First-principles data

According to r2SCAN, ZrIr2Zn (No. 123) has a conventional cell volume of 62.00 Å³ and a number of atoms in the cell of 4.

According to HSE06, Zr3Ti3CoSe2 (No. 189) has a unit cell volume (Z = 1) of 153.5 Å³.

At the r2SCAN level, Fe5Al3 (Cmmm) shows a cell volume V (16 atoms) of 200.6 Å³ and a volume per atom of 12.54 Å³.

At the rev-vdW-DF2 level, Ag2BiSbS2Cl4 (No. 38) shows a volume of the unit cell (Z = 2) of 472.4 Å³ and a volume per atom of 23.62 Å³.

According to PBEsol, TiTaCN (No. 123) has a volume of the conventional unit cell of 40.90 Å³ and a number of formula units Z of 1.

According to PET-MAD-S 1.6 (machine-learned potential), Hg2MgSeTe2 (P3m1) has a conventional cell volume (Z = 1) of 195.3 Å³.

At the PBEsol level, ZrSnGe4Si2O16 (No. 8) shows a volume of the conventional unit cell (48 atoms) of 468.7 Å³.

At the MACE-MPA-0 (machine-learned potential) level, V4Mo4Cr (No. 139) shows a unit cell volume (18 atoms) of 259.6 Å³.

According to HSE06, CsIn(TeO3)BrCl (No. 14) has a cell volume (Z = 4) of 856.3 Å³.

According to r2SCAN, Rh2Pt (No. 62) has a unit cell volume of 170.8 Å³ and a number of atoms in the cell of 12.

According to PBE+D3(BJ), orthorhombic ZnSiN2 (Pna21) has a cell volume (Z = 4) of 165.1 Å³.

At the r2SCAN level, Li3BiS3 (No. 162) shows a unit cell volume of 281.7 Å³ and a number of formula units Z of 2.